We ran r2SCAN+rVV10 on the MgO (100) (Fm-3m)/MgBe2N2 (0001) (P-3m1) interface, coincidence cell 2 and found that its work of separation is 0.584 J/m², its shortest distance across is 1.79 Å and its interface dipole is -1.41 eV.
When the CsAgO (101) (I4/m)/SrCaGe (101) (Pnma) interface is calculated with r2SCAN+rVV10, the work of separation is 0.649 J/m², the shortest distance across is 2.32 Å and the interface dipole is -2.02 eV.
We ran r2SCAN+rVV10 on Pnma CaTiO3(100) on Fm-3m PbSe(110) and found that its work of separation is 0.51 J/m², its shortest distance across is 2.52 Å and its interface dipole is -0.18 eV.
We ran r2SCAN+rVV10 on the KBr (100) (Fm-3m)/SrSe (100) (Fm-3m) interface and found that its work of separation is 0.60 J/m², its shortest distance across is 3.21 Å and its interface dipole is -0.47 eV.
We ran r2SCAN+rVV10 on the BaTiO3 (11-20) (R3m)/GaAs (110) (F-43m) interface and found that its work of separation is 1.14 J/m², its shortest distance across is 1.97 Å and its interface dipole is -1.73 eV.
When the Bi (01-12) (R-3m)/SrSiO3 (10-1) (C2/c) interface is calculated with r2SCAN+rVV10 (remark: this method failed a lab check: work of separation), the work of separation is 0.35 J/m².
We ran r2SCAN+rVV10 on Im-3m W(100) on P42/mnm CoGa3(100) and found that its work of separation is 4.55 J/m² and its shortest distance across is 2.41 Å.
We ran r2SCAN+rVV10 on the ZrN (100) (Fm-3m)/HfO2 (100) (Pca21) interface (remark: this method failed a lab check: work of separation) and found that its work of separation is 1.99 J/m².
When the RbSmSe2 (10-14) (R-3m)/Li3NbO4 (110) (I-43m) interface is calculated with r2SCAN+rVV10, the work of separation is 0.61 J/m², the shortest distance across is 2.33 Å and the interface dipole is 0.11 eV.
When the Ti3Ge (101) (I-4)/NdZn (110) (Pm-3m) interface, coincidence cell 3 is calculated with r2SCAN+rVV10, the work of separation is 2.43 J/m², the shortest distance across is 2.43 Å and the contact potential is 0.700 eV.